DFT results

Y2Ga (Pnma) by r2SCAN => magnetisation 0.15 T, spin polarisation at Fermi level 89 %
NiIn(BO3)2 (P-1) by r2SCAN+U => quadrupole coupling size (In) 162 MHz, highest NQR line (In) 26.9 MHz, field gradient Vzz (B) 2.75 ×10²¹ V/m², field gradient's asymmetry (B) 0.14, quadrupole coupling size (B) 2.70 MHz, highest NQR line (B) 1.36 MHz
Li2Mg2TlGaO6 (C2) by optB86b-vdW => theoretical band gap 1.84 eV
hafnium iron platinum antimonide Hf2FePtSb2 (I-42d) by r2SCAN => vibrational free energy (50 K) 29 meV/atom, vibrational free energy (100 K) 25 meV/atom, vibrational free energy (200 K) 5 meV/atom, vibrational free energy (298 K) -25 meV/atom, vibrational free energy (600 K) -163 meV/atom, vibrational free energy (1000 K) -405 meV/atom
barium titanium oxide Ba3Ti2O7 (I4/mmm) by r2SCAN => formation energy -3.33 eV per atom
C16H20Cl2NiO10 (P-1) by r2SCAN+rVV10 => field gradient Vzz (Ni) 2.32 ×10²¹ V/m², field gradient's asymmetry (Ni) 0.56, quadrupole coupling size (Ni) 9.10 MHz, highest NQR line (Ni) 4.78 MHz, field gradient Vzz (Cl) 35.4 ×10²¹ V/m², field gradient's asymmetry (Cl) 0.05
nickel digermanide (Cmce) by r2SCAN => vibrational free energy (50 K) 29 meV/atom, vibrational free energy (100 K) 26 meV/atom, vibrational free energy (200 K) 7 meV/atom, vibrational free energy (298 K) -23 meV/atom, vibrational free energy (600 K) -158 meV/atom, vibrational free energy (1000 K) -396 meV/atom
K3CdZn2F9 (P-3m1) by r2SCAN+SOC => r2SCAN gap with the coupling 4.22 eV
calcium copper oxide Ca2Cu2O5 (Pna2_1) by r2SCAN => mean Bader basin volume (Ca) 12.0 Å³, mean Bader basin volume (Cu) 10.2 Å³, mean Bader basin volume (O) 14.3 Å³
HfZr2SiC4 (P3m1), -0.75% biaxial strain in the (11-20) plane by PBEsol => lowest optical phonon at the zone centre (negative if imaginary) 42.42 cm⁻¹
LaHfPd2 (R-3m) by r2SCAN => unscreened plasma energy of free electrons 3.86 eV, least unscreened plasma energy over polarisations 2.87 eV, lowest plasmon 11.66 eV, plasmonic quality −ε1/ε2 at 633 nm 0.24, sunlight absorbed by an opaque piece 44 %, daylight through a 10 nm film 32 %
thallium protactinium telluride Tl2PaTe3 (C2/m) by HSE06 => theoretical band gap 1.75 eV
GaAl3BAs5 (R3m), -0.75% biaxial strain in the (0001) plane by PBEsol => volume 20.7 Å³ per atom
hexagonal TaSi2(0001)/orthorhombic Ag2BaSnSe4(010) junction by r2SCAN+rVV10 => shortest distance across 2.46 Å, interface dipole -0.50 eV
Tl2CaP4O12 (I-4) by r2SCAN => electrons per atom (filled shells, Tl 6s) 1.9, band centre from the valence band top (filled shells, Tl 6s) -2.06 eV, electrons per atom (filled shells, Tl 6p) 0.5, band centre from the valence band top (filled shells, Tl 6p) -3.40 eV, electrons per atom (filled shells, P 3p) 1.1, band centre from the valence band top (filled shells, P 3p) -6.00 eV
Y3In3TiS8 (R-3m), electrons by r2SCAN+SOC (remark: The undoped crystal's own electrons and holes change the coefficient by 10 μV/K or more up to 10²⁰ per cm³ at 300 K, up to 10²⁰ at 600 K and up to 10²¹ at 900 K, and the second set's often at heavier doping and lower temperature too. Those values, of which some even have their sign reversed, hang on the gap, and on giving electrons and holes the same relaxation time. r2SCAN usually makes a gap too narrow. HSE06 gives these bands a gap of 0.30 eV) => Seebeck coefficient at 300 K (doping 1e+18 per cm³) 58 μV/K, Seebeck coefficient at 300 K (doping 1e+19 per cm³) 0 μV/K, Seebeck coefficient at 300 K (doping 1e+20 per cm³) -117 μV/K, Seebeck coefficient at 300 K (doping 1e+21 per cm³) -66 μV/K